* Sc2Mg2N2SO (I4/mmm): PBEsol unit cell volume (16 atoms) 195.5 Å³, volume per atom 12.22 Å³
* Bi4Au4Ba (I4/m): HSE06 volume of the conventional unit cell 514.7 Å³, number of atoms in the cell 18
* Ga2Zr2Hf (P4/mbm): r²SCAN unit cell volume 196.6 Å³, number of formula units Z 2
* MgCd2ZnTe4 (I-4): PBE unit cell volume 543.9 Å³, number of formula units Z 2
* HfCu2Tl2Se4 (C2/m): r²SCAN cell volume (Z = 2) 422.6 Å³
* pyrochlore bismuth iridate: PBEsol unit cell volume 1092 Å³, number of formula units Z 8
* antimony sulfochloride (Pnma): r2SCAN+rVV10 unit cell volume 303.1 Å³, number of formula units Z 4, volume per atom 25.26 Å³
* beryllium carbide (Fm-3m): r²SCAN unit-cell volume 80.68 Å³, number of atoms in the cell 12, volume per atom 6.723 Å³
* ZnCu2Na2Se3 (P63mc): r²SCAN unit-cell volume 326.1 Å³, number of atoms in the cell 16, volume per atom 20.38 Å³
* BeOsGe (P3112): r²SCAN cell volume V (Z = 3) 109.6 Å³
* paraelectric antimony sulfoiodide (Pnma): r2SCAN+rVV10 unit-cell volume 360.8 Å³, number of formula units Z 4
* BaLaTe2 (C2/m): r2SCAN+SOC volume of the unit cell (8 atoms) 306.7 Å³, volume per atom 38.34 Å³
* Cu(C2SO4F3)2·4H2O (P-1): r2SCAN+U+rVV10 unit cell volume (Z = 1) 344.2 Å³
* Ge2HfSiN4O2 (P1): PET-OMAD-S (machine-learned potential) volume of the conventional unit cell (10 atoms) 147.1 Å³
* In3YN4 (Pm-3m): SevenNet-0 (machine-learned potential) unit-cell volume 108.9 Å³, number of atoms in the cell 8
* Zn4HgSe4S (Imm2): r²SCAN volume of the conventional unit cell 465.4 Å³, number of formula units Z 2
* Ga3InP3As (P3m1): HISS cell volume V 175.0 Å³, number of atoms in the cell 8
* InTi2N (C2/m): HSE06 unit cell volume (Z = 2) 113.0 Å³
* LiAgCrO4 (I-4): r²SCAN unit cell volume 203.3 Å³, number of atoms in the cell 14
* 2H-gallium arsenide: GFN1-xTB (tight binding) cell volume V (Z = 2) 96.31 Å³
* Ir12NiMn3 (P4/mmm): r²SCAN unit cell volume (Z = 1) 221.1 Å³
* Ag2SiTe3 (P21/c): r²SCAN volume of the unit cell 709.5 Å³, number of formula units Z 4, volume per atom 29.56 Å³
* FeCr2O4 (Fd-3m): BEEF-vdW unit cell volume 603.1 Å³, number of formula units Z 8
* magnesium oxide: vdW-DF-cx cell volume V (Z = 4) 75.68 Å³